DFT results

Within r2SCAN, MgIr5Zn6 (space group Immm) is found to have an energy above hull of 49 meV/atom, a cohesive energy of 4.11 eV/atom, a states at Fermi level of 0.28 per eV per atom, an unenhanced Sommerfeld coefficient of 7.9 mJ/(mol K²), a density of 13.82 g/cm³ and a formation energy with spin-orbit coupling of -0.238 eV/atom.
Within PBEsol+DMFT, Nb6CuAsP (space group P-6) (+1.2% biaxial strain in the (0001) plane) is found to have an electronic heat capacity coefficient γ of 22.968 mJ/(mol K²).
Within PBEsol+DMFT, TaRu2 (space group Fd-3m) is found to have an electronic heat capacity coefficient γ of 9.054 mJ/(mol K²).
Within r2SCAN+rVV10, melt-quenched amorphous hafnium lutetium oxide (Hf0.73Lu0.27O1.865) (remark: a learned potential made the glass) is found to have a vibrational entropy at 300 K of 2.59 k_B per atom and a zero-point energy of 64.7 meV/atom.
Within PBEsol+DMFT, Ti3Pt3Si2Ge (space group P-6) is found to have an electronic heat capacity coefficient γ of 11.538 mJ/(mol K²).
La2Ni3ZnSi4 (space group P-4m2) was studied in r2SCAN, where its energy above hull equals 4 meV/atom, its cohesive energy equals 4.93 eV/atom, its states at Fermi level equals 0.39 per eV per atom, its unenhanced Sommerfeld coefficient equals 9.2 mJ/(mol K²) and its density equals 6.34 g/cm³.
Within r2SCAN+rVV10, Fr2TlCuI6 (space group Fm-3m) is found to have an energy above hull of 22 meV/atom, a states at Fermi level of 0.38 per eV per atom, an unenhanced Sommerfeld coefficient of 9.0 mJ/(mol K²), a density of 6.10 g/cm³ and a formation energy with spin-orbit coupling of -0.877 eV/atom.
K2MgV3F12 (space group C2/m) was studied in r2SCAN+U, where its energy above hull equals 26 meV/atom, its states at Fermi level equals 0.26 per eV per atom, its unenhanced Sommerfeld coefficient equals 11.2 mJ/(mol K²) and its density equals 2.86 g/cm³.
Within r2SCAN, Cs2Al2O(AsO4)2 (space group P-1) is found to have an isochoric heat capacity (50 K) of 82 J/(mol K), an isochoric heat capacity (100 K) of 142 J/(mol K), an isochoric heat capacity (200 K) of 222 J/(mol K), an isochoric heat capacity (298 K) of 270 J/(mol K), an isochoric heat capacity (600 K) of 336 J/(mol K) and an isochoric heat capacity (1000 K) of 358 J/(mol K).
Within PET-MAD, harmonic, on a structure that the potential relaxed and DFT didn't, Mg2WSe4 (space group Cm) is found to have a ratio of the lowest phonon gap's upper edge to its lower (1 if there is no gap) by a learned potential of 1, a zero-point energy by a learned potential of 31.7 meV per atom and a vibrational entropy at 298 K by a learned potential of 231.7 J/(mol K).
Ca(OH)Cl (space group P6_3mc) was studied in r2SCAN, where its vibrational entropy (50 K) equals 6.8 J/(mol K), its vibrational entropy (100 K) equals 25.2 J/(mol K), its vibrational entropy (200 K) equals 60.8 J/(mol K), its vibrational entropy (298 K) equals 88.4 J/(mol K), its vibrational entropy (600 K) equals 145.6 J/(mol K) and its vibrational entropy (1000 K) equals 190.8 J/(mol K).
Within r2SCAN, Ba8Pt3Ag2 (space group C2/m) is found to have an energy above hull of 44 meV/atom, a cohesive energy of 3.54 eV/atom, a states at Fermi level of 0.52 per eV per atom, an unenhanced Sommerfeld coefficient of 16.0 mJ/(mol K²), a density of 5.57 g/cm³ and a formation energy with spin-orbit coupling of -0.504 eV/atom.
TiCoCuZn (space group F-43m) was studied in PBEsol+DMFT, where its electronic heat capacity coefficient γ equals 15.560 mJ/(mol K²).
Within r2SCAN, ScNi4In (space group F-43m) is found to have an energy above hull of 0.0 meV/atom, a cohesive energy of 4.57 eV/atom, a states at Fermi level of 0.74 per eV per atom, an unenhanced Sommerfeld coefficient of 10.44 mJ/(mol K²) and a density of 8.21 g/cm³.
Heusler Ru2MnSi (space group Fm-3m) was studied in r2SCAN, quasi-harmonic to first order, at constant pressure, with the electrons' part, if any, where its heat capacity at constant pressure at 300 K by r2SCAN equals 92.0 J/(mol K).
NiIn with Pt on 1 of 12 Ni sites was studied in r2SCAN, where its volume change on forming from the elements equals -6.73 %, its heat of formation equals -0.257 eV/atom and its energy above competing phases equals 0.0041 eV/atom.